Crystal; Space group; Case; Theory; Remark; Result; expt.
La2Sc2Pt2O; I4/mmm; -; r2SCAN meta-GGA; -; "magnitude of the Sc quadrupole coupling constant 10.1 MHz; highest NQR transition frequency for Sc 1.95 MHz; electric field gradient Vzz at O 0.06 ×10²¹ V/m²; ηQ(O) 0.00; magnitude of the O quadrupole coupling constant 0.040 MHz; highest NQR transition frequency for O 0.012 MHz"; -
TiTa5Ir2; P-4m2; -; r2SCAN meta-GGA; -; "rms Fermi velocity √⟨v_F²⟩ 0.42 ×10⁶ m/s; electron–phonon coupling-weighted log-average phonon energy ħω_log 18 meV; λ-weighted rms phonon frequency √⟨ω²⟩ 20 meV; λ⟨ω²⟩ 150 meV²; phonon energy ħω where cumulative λ(ω) reaches λ/2 17 meV; phonon cutoff energy 43 meV"; -
Y3Ni3Ge; C2/m; -; r2SCAN meta-GGA; -; theoretical electronic band gap 0.0 eV; -
Nd3Pt4; R-3; -; r2SCAN meta-GGA; -; "unscreened free-carrier plasma energy ħω_p 2.66 eV; smallest principal value of unscreened ħω_p 2.32 eV; position of the lowest plasmon resonance 11.89 eV; absorptance averaged over the solar spectrum in the opaque limit 45 %; daylight transmittance of a 10 nm film 23 %; energy width ΔE of the hyperbolic window 0.00 eV"; -
Mn2(SO3)(OH)2; Pnma; -; r²SCAN+U; -; ⟨μ_spin(Mn)⟩ including induced moments 5 Bohr magnetons; -
BaAl2Ge; P21/m; -; r2SCAN meta-GGA; -; mean atomic volume 25 Å³ per atom; -
Hf2ZnC; R-3m; -; r2SCAN meta-GGA; -; "volume-normalised absorption cross-section of a small spherical particle in water over 400–700 nm 16 μm²/μm³; volume-normalised absorption cross-section of a small spherical particle in water over 700–1350 nm 4.9 μm²/μm³"; -
C2H30MgO18S2; R-3; -; HSE06 hybrid DFT; -; "theoretical minimum vertical gap between the valence and conduction bands 7.26 eV; theoretical fundamental gap including spin–orbit effects 7.25 eV"; -
Rh6Pt; C2/m; -; r2SCAN meta-GGA; -; "density of states N(E) averaged over approximately EF ± 0.2 eV 1.347 states/eV per atom; Voigt–Reuss–Hill shear modulus 153.6 GPa; Hill-averaged Young's modulus 389.8 GPa; Poisson's ratio (Hill) 0.269; aggregate compressional wave velocity VP 5.929 km s⁻¹; S-wave velocity of the polycrystalline material 3.333 km s⁻¹"; -
Pb2Zn2Se3Te; P3m1; -; PBEsol0; -; theoretical direct gap Eg,dir 2.373 eV; -
rutile TiO2; P42/mnm; -; SevenNet-l3i5 (machine-learned potential); -; heat of formation -3.0 eV atom⁻¹; formation enthalpy -945 kJ/mol (rutile, 298 K)
Ag6ClF7; R3; -; r2SCAN meta-GGA; -; "B/G 6.08; longitudinal speed of sound 3.30 km s⁻¹; sound velocity vT (shear mode) 1.21 km s⁻¹; average elastic wave velocity vm 1.38 km s⁻¹; TD 164 K; glass limit of κ_lat 0.51 W m-1 K-1"; -
WB on F-terminated diamond(001); -; -; r2SCAN meta-GGA; -; specific interfacial energy -1.44 J/m^2; -
WMo3S8; P-6m2; -; r²SCAN+rVV10; -; "mean Bader atomic volume of tungsten 12.7 Å³; mean Bader atomic volume of molybdenum 12.4 Å³; mean Bader atomic volume of sulfur 20.9 Å³"; -
Ag6TeSe2; C2/c; -; r2SCAN meta-GGA; -; "Fermi-level DOS projected onto Ag 4d orbitals (per eV per Ag atom) 0.006; Fermi-level DOS projected onto Te 5s orbitals (per eV per Te atom) 0.001; Fermi-level DOS projected onto Te 5p orbitals (per eV per Te atom) 0.036; Fermi-level DOS projected onto Se 4p orbitals (per eV per Se atom) 0.033"; -
ZnIn2Te2Se2; C2; -; r²SCAN+rVV10 shifted to the HSE06 gap; -; "theoretical absorption edge offset above Eg 0.23 eV; direct optical absorption onset E_onset at 10 μm⁻¹ 2.51 eV; direct-transition absorption coefficient α(589 nm) 3.9 per μm; maximum theoretical PV efficiency for a 0.5-micrometer-thick absorber (direct absorption only) 26.0 %"; -
MnFeO(BO3); Pnma; -; r²SCAN+U; -; "linear pressure coefficient of Eg -18.7 meV/GPa; theoretical volume deformation potential of the band gap aV 2.80 eV; theoretical derivative of the smallest direct gap with respect to ln V 2.81 eV; log-log slope of magnetic moment versus volume 0.13; bulk modulus −V(∂P/∂V) 150 GPa"; -
TiNb2Mo6; P-1; -; r2SCAN meta-GGA; -; "plasma frequency ωp 6.42 eV; rms Fermi velocity ⟨v_F²⟩^(1/2) 6.51 ×10⁵ m/s; ρλ 8.55 ×10⁻¹⁶ Ω m²; minimum plasma frequency 5.39 eV; largest intraband plasma frequency 7.40 eV; ρλ product along the best axis 6.54 ×10⁻¹⁶ Ω m²"; -
Ni7B3; P63mc; neutral missing B atom (v_B), in the nickel-rich limit, using a cell of 40 atoms; r2SCAN meta-GGA; -; energy of formation 0.5 eV; -
LiCu2PSe4; I-42m; -; HSE06 hybrid DFT; doubtful; me* 0.90 mₑ; -
La3Te4O10Cl5; P-1; -; r2SCAN meta-GGA; -; theoretical electronic band gap 3.3 eV; -
ZnTe; F-43m; -; a photodiode's simulation (drift-diffusion, with HSE06's gap and AMSET on r²SCAN's bands); -; "efficiency-bandwidth product 0.00 GHz; quantum efficiency at a wavelength of 630 nm 0.00 %"; -
Ti2TaMo2(0001); R-3m; 4.6 Å thick film; r2SCAN meta-GGA; -; vacuum work function 3.7 eV; -
Ru5AuGa6; Immm; neutral missing Ru atom (v_Ru) (site 1 of 3), 24-atom host supercell; SG4; -; density of states N(E) averaged over approximately EF ± 0.4 eV 0.477 states/eV per atom; -